Simulation summary

Pd4S (space group P-42_1c, #114) | DFT (r2SCAN) | reflectance (450 nm) 46 % | reflectance (550 nm) 44 % | reflectance (633 nm) 50 % | reflectance (650 nm) 51 %
GeSb2Se6 (space group Cm, #8) | PET-MAD, harmonic, on a structure that the potential relaxed and DFT didn't | lowest optical phonon at Γ (negative if imaginary) by a learned potential -38 cm⁻¹ | highest phonon at Γ without the LO shift by a learned potential 281 cm⁻¹ | lowest phonon among the waves that double the cell (negative if imaginary) by a learned potential -38 cm⁻¹ | most imaginary phonon (negative, or 0 if there is none) by a learned potential -38 cm⁻¹ | top of the phonon spectrum by a learned potential 283 cm⁻¹
Ge2Sn4SiC (space group Amm2, #38), +0.8% strain applied along the [100] axis | hybrid DFT (HSE06) (remark: without LO-TO splitting) | highest zone-center phonon frequency 516 cm⁻¹
Ni5ZnGa2 (space group Cmmm, #65) | DFT (r2SCAN) | field gradient Vzz (Zn) -3.91 ×10²¹ V/m² | field gradient's asymmetry (Zn) 0.87 | quadrupole coupling size (Zn) 11.5 MHz | highest NQR line (Zn) 3.12 MHz | field gradient Vzz (Ga) 0.78 ×10²¹ V/m² | field gradient's asymmetry (Ga) 0.02
Mn2FeBr6 (space group Pnnm, #58) | r2SCAN+rVV10 | density 4.75 g/cm³ | energy above competing phases 37 meV/atom | cohesive energy 3.31 eV/atom
Ba2MgZn3 (space group Cmcm, #63) | DFT (r2SCAN) | unscreened plasma energy of free electrons 2.84 eV | least unscreened plasma energy over polarisations 1.40 eV | lowest plasmon 9.39 eV | plasmonic quality −ε1/ε2 at 633 nm 0.15 | sunlight absorbed by an opaque piece 42 % | daylight through a 10 nm film 27 %
In3AlSb4 (space group P-43m, #215), n-type carriers | r2SCAN + spin-orbit coupling (remark: The undoped crystal's own electrons and holes change the coefficient by 10 μV/K or more up to 10¹⁸ per cm³ at 900 K, and the second set's often at heavier doping and lower temperature too. Those values hang on the gap, and on giving electrons and holes the same relaxation time. r2SCAN usually makes a gap too narrow. HSE06 gives these bands a gap of 0.60 eV) | Seebeck coefficient at 900 K (doping 1e+18 per cm³) -245 μV/K | Seebeck coefficient at 900 K (doping 1e+19 per cm³) -217 μV/K | Seebeck coefficient at 900 K (doping 1e+20 per cm³) -159 μV/K
cubic HfIr3(110) covered by tetragonal Nb4O5(100) | r2SCAN+rVV10 | work of separation 4.81 J/m² | shortest distance across 2.12 Å | contact potential -0.87 eV
Fe2Ir3 (0001) (space group R-3m, #166) | DFT (r2SCAN) | work function 5.32 eV
Al4SbP3 (space group Amm2, #38) | DFT (LDA) | calculated smallest direct gap 0.458 eV
Pd2AlGa (space group P4/mmm, #123), (2,2) superlattice | DFT (r2SCAN) | density of states within about 0.4 eV of the Fermi level 0.316 states/eV per atom | shear modulus (Hill average) 39.90 GPa | Young's modulus (Hill average) 110.6 GPa | Poisson's ratio (Hill average) 0.386 | longitudinal speed of sound in a polycrystal 4.899 km/s | transverse speed of sound in a polycrystal 2.112 km/s
Co3CdN (111) (space group Pm-3m, #221), outermost layer Co3Cd, subsurface N and, on the other side, outermost layer N, subsurface Co3Cd | DFT (r2SCAN) | mean surface energy 1.52 J/m² | mean tensile surface stress averaged over directions 1.2 N/m